Calculations on TiV₈W₃ in No. 156 with r²SCAN yield an energy above the convex hull of 7 meV/atom, a cohesive energy per atom of 5.54 eV per atom, a Fermi-level density of states of 0.53 per eV per atom, a bare Sommerfeld coefficient of 15.0 mJ/(mol K²), a crystallographic density D_x of 9.82 g/cm^3 and a ΔE_f with SOC of -0.035 eV per atom.
Calculations on MnPt₂Au in No. 139 with r²SCAN yield an energy above the convex hull of 60 meV/atom, a cohesive energy per atom of 4.89 eV per atom, a Fermi-level density of states of 0.50 per eV per atom, a bare Sommerfeld coefficient of 4.68 mJ/(mol K²), a crystallographic density D_x of 17.06 g/cm^3 and a ΔE_f with SOC of -0.378 eV per atom.
When Ti3GeC2 (P63/mmc) is measured, the Sommerfeld coefficient is 6.42 mJ/(mol K²) (MAX phase, low-temperature heat capacity) and the density is 5.6 g/cm³ (312 MAX phase). Calculations on Ti₃GeC₂ MAX phase with r²SCAN yield an energy above the convex hull of 0.0 meV/atom, a cohesive energy per atom of 6.48 eV per atom, a Fermi-level density of states of 0.33 per eV per atom, a bare Sommerfeld coefficient of 4.62 mJ/(mol K²) and a crystallographic density D_x of 5.42 g/cm^3.
Calculations on Mg₂Ag₅In in No. 55 with r²SCAN yield an energy above the convex hull of 12 meV/atom, a cohesive energy per atom of 2.65 eV per atom, a Fermi-level density of states of 0.26 per eV per atom, a bare Sommerfeld coefficient of 4.80 mJ/(mol K²) and a crystallographic density D_x of 8.03 g/cm^3.
With r2SCAN+rVV10, we obtain for SrAgVTe₃ in No. 11 an energy above the convex hull of 82 meV/atom, a cohesive energy per atom of 3.80 eV per atom, a Fermi-level density of states of 0.55 per eV per atom, a bare Sommerfeld coefficient of 7.80 mJ/(mol K²), a crystallographic density D_x of 6.37 g/cm^3 and a ΔE_f with SOC of -0.868 eV per atom.
Calculations on Ca₃Au₄In₇ in No. 12 with r²SCAN yield an energy above the convex hull of 21 meV/atom, a cohesive energy per atom of 3.20 eV per atom, a Fermi-level density of states of 0.36 per eV per atom, a bare Sommerfeld coefficient of 11.9 mJ/(mol K²), a crystallographic density D_x of 8.58 g/cm^3 and a ΔE_f with SOC of -0.592 eV per atom.
With r²SCAN, we obtain for BaV₆Se₈ in No. 148 an energy above the convex hull of 123 meV/atom, a cohesive energy per atom of 4.46 eV per atom, a Fermi-level density of states of 0.59 per eV per atom, a bare Sommerfeld coefficient of 21.0 mJ/(mol K²) and a crystallographic density D_x of 5.40 g/cm^3.
With r²SCAN, we obtain for BaCa2LaPd in P4/mmm an energy above the convex hull of 38 meV/atom, a cohesive energy per atom of 3.15 eV per atom, a Fermi-level density of states of 0.68 per eV per atom, a bare Sommerfeld coefficient of 8.05 mJ/(mol K²) and a crystallographic density D_x of 3.88 g/cm^3.
Calculations on BaAu₈Bi₃ in No. 156 with r²SCAN yield an energy above the convex hull of 71 meV/atom, a cohesive energy per atom of 3.20 eV per atom, a Fermi-level density of states of 0.23 per eV per atom, a bare Sommerfeld coefficient of 6.6 mJ/(mol K²), a crystallographic density D_x of 14.29 g/cm^3 and a ΔE_f with SOC of -0.154 eV per atom.
With r²SCAN, we obtain for Ta₃H₂ in No. 12 an energy above the convex hull of 12 meV/atom, a cohesive energy per atom of 5.91 eV per atom, a Fermi-level density of states of 0.38 per eV per atom, a bare Sommerfeld coefficient of 4.45 mJ/(mol K²), a crystallographic density D_x of 15.36 g/cm^3 and a ΔE_f with SOC of -0.204 eV per atom.
Calculations on YTiMnGe₂ in No. 119 with r²SCAN yield an energy above the convex hull of 54 meV/atom, a cohesive energy per atom of 4.64 eV per atom, a Fermi-level density of states of 0.44 per eV per atom, a bare Sommerfeld coefficient of 5.15 mJ/(mol K²) and a crystallographic density D_x of 6.04 g/cm^3.
Calculations on NaCl-type AmS with r²SCAN yield an energy above the convex hull of 0.0 meV/atom, a cohesive energy per atom of 4.88 eV per atom, a Fermi-level density of states of 0.33 per eV per atom, a bare Sommerfeld coefficient of 1.56 mJ/(mol K²), a crystallographic density D_x of 9.42 g/cm^3 and a ΔE_f with SOC of -2.233 eV per atom.
With r²SCAN, we obtain for Cu₈GaAl₂ in No. 12 an energy above the convex hull of 25 meV/atom, a cohesive energy per atom of 3.90 eV per atom, a Fermi-level density of states of 0.27 per eV per atom, a bare Sommerfeld coefficient of 6.9 mJ/(mol K²) and a crystallographic density D_x of 7.82 g/cm^3.
With r²SCAN, we obtain for Sc₃Pd₂Zn₃ in No. 189 an energy above the convex hull of 64 meV/atom, a cohesive energy per atom of 3.68 eV per atom, a Fermi-level density of states of 0.63 per eV per atom, a bare Sommerfeld coefficient of 11.84 mJ/(mol K²) and a crystallographic density D_x of 6.28 g/cm^3.
Calculations on Zr₅AgPb₃ in No. 193 with r²SCAN yield an energy above the convex hull of 0.0 meV/atom, a cohesive energy per atom of 4.76 eV per atom, a Fermi-level density of states of 0.82 per eV per atom, a bare Sommerfeld coefficient of 17.46 mJ/(mol K²), a crystallographic density D_x of 9.75 g/cm^3 and a ΔE_f with SOC of -0.355 eV per atom.
With r²SCAN, we obtain for Y₃AgGa₃Ge₂ in No. 189 an energy above the convex hull of 80 meV/atom, a cohesive energy per atom of 4.17 eV per atom, a Fermi-level density of states of 0.38 per eV per atom, a bare Sommerfeld coefficient of 8.01 mJ/(mol K²) and a crystallographic density D_x of 6.59 g/cm^3.
With r²SCAN, we obtain for Ti₂PdAl in No. 123 an energy above the convex hull of 6 meV/atom, a cohesive energy per atom of 4.81 eV per atom, a Fermi-level density of states of 0.57 per eV per atom, a bare Sommerfeld coefficient of 5.40 mJ/(mol K²) and a crystallographic density D_x of 6.04 g/cm^3.
With r2SCAN+U, we obtain for FePdIrO₆ in No. 163 an energy above the convex hull of 84 meV/atom, a Fermi-level density of states of 0.26 per eV per atom, a bare Sommerfeld coefficient of 5.58 mJ/(mol K²), a crystallographic density D_x of 7.96 g/cm^3 and a ΔE_f with SOC of -0.948 eV per atom.
Calculations on Ni₂IrZn₃ in No. 164 with r²SCAN yield an energy above the convex hull of 9 meV/atom, a cohesive energy per atom of 3.72 eV per atom, a Fermi-level density of states of 0.21 per eV per atom, a bare Sommerfeld coefficient of 2.94 mJ/(mol K²), a crystallographic density D_x of 11.35 g/cm^3 and a ΔE_f with SOC of -0.241 eV per atom.
Calculations on MgMnCo in P4mm with r²SCAN yield an energy above the convex hull of 120 meV/atom, a cohesive energy per atom of 3.23 eV per atom, a Fermi-level density of states of 0.53 per eV per atom, a bare Sommerfeld coefficient of 3.75 mJ/(mol K²) and a crystallographic density D_x of 5.22 g/cm^3.
Calculations on Hf₂NiPt₅ in No. 55 with r²SCAN yield an energy above the convex hull of 3 meV/atom, a cohesive energy per atom of 6.78 eV per atom, a Fermi-level density of states of 0.06 per eV per atom, a bare Sommerfeld coefficient of 1.20 mJ/(mol K²), a crystallographic density D_x of 18.55 g/cm^3 and a ΔE_f with SOC of -1.035 eV per atom.
Calculations on SrMg₆Ag₄ in No. 187 with r²SCAN yield an energy above the convex hull of 33 meV/atom, a cohesive energy per atom of 2.31 eV per atom, a Fermi-level density of states of 0.50 per eV per atom, a bare Sommerfeld coefficient of 12.9 mJ/(mol K²) and a crystallographic density D_x of 4.54 g/cm^3.
Calculations on ZrMoCr₄ in No. 216 with r²SCAN yield an energy above the convex hull of 277 meV/atom, a cohesive energy per atom of 3.97 eV per atom, a Fermi-level density of states of 0.86 per eV per atom, a bare Sommerfeld coefficient of 12.18 mJ/(mol K²) and a crystallographic density D_x of 7.75 g/cm^3.
With r²SCAN, we obtain for MoNi₃Rh₃ in No. 176 an energy above the convex hull of 71 meV/atom, a cohesive energy per atom of 5.21 eV per atom, a Fermi-level density of states of 0.93 per eV per atom, a bare Sommerfeld coefficient of 15.40 mJ/(mol K²) and a crystallographic density D_x of 10.83 g/cm^3.
With r2SCAN+rVV10, we obtain for Hg2MnTi2S6 in C2/m an energy above the convex hull of 84 meV/atom, a cohesive energy per atom of 4.02 eV per atom, a Fermi-level density of states of 0.23 per eV per atom, a bare Sommerfeld coefficient of 5.8 mJ/(mol K²), a crystallographic density D_x of 4.94 g/cm^3 and a ΔE_f with SOC of -0.986 eV per atom.
Calculations on Sc₄SnC₂Se in No. 187 with r²SCAN yield an energy above the convex hull of 10 meV/atom, a cohesive energy per atom of 5.72 eV per atom, a Fermi-level density of states of 0.20 per eV per atom, a bare Sommerfeld coefficient of 3.76 mJ/(mol K²), a crystallographic density D_x of 4.79 g/cm^3 and a ΔE_f with SOC of -1.076 eV per atom.
Calculations on Sr₃Au₂Sn₇ in No. 10 with r²SCAN yield an energy above the convex hull of 59 meV/atom, a cohesive energy per atom of 3.42 eV per atom, a Fermi-level density of states of 0.32 per eV per atom, a bare Sommerfeld coefficient of 9.1 mJ/(mol K²), a crystallographic density D_x of 7.32 g/cm^3 and a ΔE_f with SOC of -0.505 eV per atom.
With r2SCAN+U, we obtain for Ag₂CuRhO₄ in No. 10 an energy above the convex hull of 0.0 meV/atom, a Fermi-level density of states of 0.35 per eV per atom, a bare Sommerfeld coefficient of 6.56 mJ/(mol K²) and a crystallographic density D_x of 7.37 g/cm^3.
With r²SCAN, we obtain for Ti4RuS8 in C2/m an energy above the convex hull of 0.0 meV/atom, a cohesive energy per atom of 5.17 eV per atom, a Fermi-level density of states of 0.41 per eV per atom, a bare Sommerfeld coefficient of 12.6 mJ/(mol K²) and a crystallographic density D_x of 3.99 g/cm^3.
Calculations on LaCo2Si4 in Pnma with r²SCAN yield an energy above the convex hull of 36 meV/atom, a cohesive energy per atom of 5.12 eV per atom, a Fermi-level density of states of 0.31 per eV per atom, a bare Sommerfeld coefficient of 5.11 mJ/(mol K²) and a crystallographic density D_x of 5.87 g/cm^3.
With r²SCAN, we obtain for Ir₄AlB₃ in No. 47 an energy above the convex hull of 68 meV/atom, a cohesive energy per atom of 6.72 eV per atom, a Fermi-level density of states of 0.20 per eV per atom, a bare Sommerfeld coefficient of 3.76 mJ/(mol K²), a crystallographic density D_x of 15.02 g/cm^3 and a ΔE_f with SOC of -0.363 eV per atom.
Calculations on Ta₁₅Ru in No. 221 with r²SCAN yield an energy above the convex hull of 18 meV/atom, a cohesive energy per atom of 7.93 eV per atom, a Fermi-level density of states of 1.11 per eV per atom, a bare Sommerfeld coefficient of 42.1 mJ/(mol K²), a crystallographic density D_x of 16.52 g/cm^3 and a ΔE_f with SOC of -0.077 eV per atom.